Task: estimate the r²SCAN+U result for V3Ga2O8 [C2/c].
Answer: electric field gradient V_zz at Ga -3.53 ×10²¹ V/m², EFG asymmetry parameter η at the Ga site 0.26, unsigned quadrupole coupling constant (QCC) of Ga 14.6 MHz and frequency of the uppermost Ga NQR line 7.38 MHz

Q: What does DFT-r2SCAN give for Ga7Co5Zr [Imm2]?
A: The electric field gradient V_zz at Zr is -1.76 ×10²¹ V/m², the EFG asymmetry parameter η at the Zr site is 0.08, the unsigned quadrupole coupling constant (QCC) of Zr is 7.51 MHz and the frequency of the uppermost Zr NQR line is 2.25 MHz.

Q: What does DFT-r2SCAN give for Zn3Sb4O6F6 [I-43m]?
A: The electric field gradient V_zz at Zn is -2.38 ×10²¹ V/m², the EFG asymmetry parameter η at the Zn site is 0.00, the unsigned quadrupole coupling constant (QCC) of Zn is 7.02 MHz, the frequency of the uppermost Zn NQR line is 2.11 MHz, the electric field gradient V_zz at Sb is -38.6 ×10²¹ V/m² and the EFG asymmetry parameter η at the Sb site is 0.00.

Task: estimate the DFT-r2SCAN result for Rh2Co [P-3m1].
Answer: electric field gradient V_zz at Co -1.89 ×10²¹ V/m², EFG asymmetry parameter η at the Co site 0.00, unsigned quadrupole coupling constant (QCC) of Co 19.2 MHz, frequency of the uppermost Co NQR line 4.11 MHz, electric field gradient V_zz at Rh -1.29 ×10²¹ V/m² and EFG asymmetry parameter η at the Rh site 0.00

Task: estimate the DFT-r2SCAN result for Pt2Pd3Mg [P2_1/m].
Answer: electric field gradient V_zz at Mg -0.92 ×10²¹ V/m², EFG asymmetry parameter η at the Mg site 0.64, unsigned quadrupole coupling constant (QCC) of Mg 4.42 MHz and frequency of the uppermost Mg NQR line 1.24 MHz

Task: estimate the r²SCAN+rVV10 result for LiNa2KBr4 [Cmcm].
Answer: electric field gradient V_zz at K 0.30 ×10²¹ V/m², EFG asymmetry parameter η at the K site 0.97, unsigned quadrupole coupling constant (QCC) of K 0.431 MHz, frequency of the uppermost K NQR line 0.247 MHz, electric field gradient V_zz at Na 0.27 ×10²¹ V/m² and EFG asymmetry parameter η at the Na site 0.22

Q: What does r²SCAN+U+rVV10 give for MnHg2CsI8 [P-1]?
A: The electric field gradient V_zz at Cs is -6.09 ×10²¹ V/m², the EFG asymmetry parameter η at the Cs site is 0.87, the unsigned quadrupole coupling constant (QCC) of Cs is 0.505 MHz, the frequency of the uppermost Cs NQR line is 0.099 MHz and the electric field gradient V_zz at Mn is 0.31 ×10²¹ V/m².

Q: What does r²SCAN+rVV10 give for InCdLiBr4 [P2_1/m]?
A: The electric field gradient V_zz at Li is -0.019 ×10²¹ V/m², the EFG asymmetry parameter η at the Li site is 0.99, the unsigned quadrupole coupling constant (QCC) of Li is 0.018 MHz, the frequency of the uppermost Li NQR line is 0.010 MHz, the electric field gradient V_zz at Cd is -9.80 ×10²¹ V/m² and the EFG asymmetry parameter η at the Cd site is 0.41.